DFT results

When the complex formed by oxygen-site nitrogen and yttrium-site calcium in bixbyite Y2O3 is calculated with HSE06 (remark: the host may rearrange around Ca_Y–N_O(+5); Ca_Y–N_O(+5) may not be converged; the host may rearrange around Ca_Y(+1)), the E_bind for Fermi level at the host's own trapped hole's level (positive means attraction) is 1.27 eV.